Computed values

Compound; Symmetry; Case; Theory; Remark; Result
CdHgZnS₃; Cm, #8; -; r²SCAN; -; theoretical direct band gap 1.093 eV
ZrInSb; P4/nmm, #129; -; r2SCAN+rVV10; -; "N_4d(E_F) of Zr in states/(eV·Zr atom) 0.55; N_5s(E_F) of In in states/(eV·In atom) 0.091; N_5p(E_F) of In in states/(eV·In atom) 0.36; N_5s(E_F) of Sb in states/(eV·Sb atom) 0.044; N_5p(E_F) of Sb in states/(eV·Sb atom) 0.15"
Cu₃Si; Cmmm, #65; -; r²SCAN; -; "optical dielectric constant (real part, 633 nm) -13; imaginary dielectric function ε_2(633 nm) 20"
Bi₂O₂Se(101) [I4/mmm] grown on Ag₂ZnSiS₄(010) [Pc]; -; -; r2SCAN+rVV10; -; "ideal work of separation 0.53 J m-2; shortest distance across the interface 1.94 angstrom; dipole-induced potential shift at the interface -1.54 eV"
NdNiRuGe₂; P4/nmm, #129; -; r2SCAN with the coupling to phonons; -; electronic heat capacity coefficient γ_el (r2SCAN functional) 10.34 mJ/(mol K²)
Co(0001) [P6₃/mmc] grown on NbN(100) [Fm3̄m]; -; -; r2SCAN+rVV10; -; "ideal work of separation 2.69 J m-2; shortest distance across the interface 2.51 angstrom; ΔΦ (Co relative to NbN) 1.83 eV"
Ca₃F₇; C2/m, #12; -; r²SCAN; -; "E above hull 70 meV per atom; cohesive energy (E_coh) 5.00 eV/atom; ρ 3.30 g/cm^3"
NaCuSe₃; C2/c, #15; -; r²SCAN; -; "ħω_p 3.33 eV; root-mean-square Fermi velocity 5.82 ×10⁵ m/s; ρ_0λ product 28.1 ×10⁻¹⁶ Ω m²; smallest intraband plasma frequency 1.61 eV; ω_p,max 5.02 eV; ρλ product along the best axis 13.2 ×10⁻¹⁶ Ω m²"
zincblende GaAs; -; As monovacancy (V_As); r²SCAN; v_As can rearrange into a lower defect; "(+/3+) transition level above the valence band -0.16 eV; (-/+) transition level above the valence band 0.56 eV"
GdRe4Si2; Pnnm; -; r²SCAN; -; abs(m_spin) on Gd (SOC) 7.02 μB
Ca₃Cu₄Sn₇; C2/m, #12; -; r²SCAN; -; "N_3d(E_F) of Ca in states/(eV·Ca atom) 0.26; N_3d(E_F) of Cu in states/(eV·Cu atom) 0.071; N_5s(E_F) of Sn in states/(eV·Sn atom) 0.050; N_5p(E_F) of Sn in states/(eV·Sn atom) 0.31"
Al₆C₃N₂; R3̄m, #166; N-on-Al antisite (N_Al), Wyckoff 6c, x = 0, y = 0, z = 0.19, in the chemical potential limit that most favors the defect; r2SCAN with HSE06 band edges; further charges may be stable; defect formation energy at mid-gap 6.32 eV
ErNiNpO₆; P3̄1c, #163; -; r2SCAN+U; -; "m*_DOS (electrons) 44 m_0; conduction band effective density of states N_c at 300 K 7.2e+21 cm^-3; energy separation to the next conduction band of the same spin 0.02 eV; hole effective mass 17 m_0; m_h* (DOS) 20 m_0; effective density of states for holes at T = 300 K 2.2e+21 cm^-3"
Ni₅Ir; C2/m, #12; -; r²SCAN; -; formation energy per atom 0.0 eV/atom
wurtz-kesterite Ag₂ZnSiS₄; -; F incorporated on the S sublattice (F_S), 2a (0.82, 0.34, 0.72); r2SCAN with HSE06 band edges; -; "ZPL position for hole capture by a center of charge -1 2.08 eV; Franck–Condon relaxation energy on hole trapping by the -1 charge state 1.05 eV; luminescence peak if a centre of charge -1 captures a hole radiatively 1.03 eV; photoluminescence linewidth at 300 K for recombination of a valence-band hole with the defect in charge state -1 0.56 eV"
CaScAu₄Zn₂; R3̄m, #166; -; r²SCAN; -; "ħω_p 5.56 eV; root-mean-square Fermi velocity 6.97 ×10⁵ m/s; ρ_0λ product 12.0 ×10⁻¹⁶ Ω m²; smallest intraband plasma frequency 3.81 eV; ω_p,max 6.26 eV; ρλ product along the best axis 9.69 ×10⁻¹⁶ Ω m²"
Ga2SeS; P-3m1; -; r2SCAN+rVV10 shifted to the HSE06 gap; -; "theoretical optical absorption onset relative to E_g 0.32 eV; photon energy at which the direct absorption coefficient reaches 10 μm⁻¹ 3.73 eV; optical absorption coefficient for vertical transitions at a wavelength of 589 nm 0.00 per μm; ideal solar cell efficiency for a 0.5 μm thick absorber with direct absorption only 11.3 %"
Na₃Al₃W₂O₁₂; Ia3̄d, #230; -; HSE06; -; "theoretical minimum direct band gap 4.62 eV; theoretical SOC-corrected band gap 4.57 eV"
Co2PdPt2; C2/m; -; r2SCAN+SOC; -; net spin magnetization 0.89 T
CdIn3AsTe4; P1; -; HSE06; -; "theoretical minimum direct band gap 1.35 eV; ρ 5.58 g/cm^3; decomposition energy ΔE_d (compound minus competing phases) 9 meV per atom"
Sc₂CoPdC; P4/mmm, #123; -; r2SCAN+SOC; -; magnetic anisotropy energy density 0.10 MJ/m³
Ag₄Sn; R3̄m, #166; -; TM; -; mean density of states in a window of roughly ±0.2 eV centred on E_F 0.303 states/eV per atom
Gd₂RuCd; P4/mmm, #123; -; r²SCAN; -; net spin moment 3.6 μ_B/atom
YZnGa₂Al; I4̄m2, #119; -; r²SCAN; -; "average Bader charge of Y 1.61 e; average Bader charge of Zn -0.22 e; average Bader charge of Ga -1.35 e; average Bader charge of Al 1.30 e"